Simulation summary

When Ba2OTe (space group P4/nmm, No. 129) is calculated with PBEsol, with HSE06's band energies, the basal-plane hole mobility (tetragonal, trigonal or hexagonal crystal) is 15 cm²/Vs, the μe ∥ c in a uniaxial crystal is 27 cm²/Vs and the ambipolar mobility is 20.2 cm²/Vs.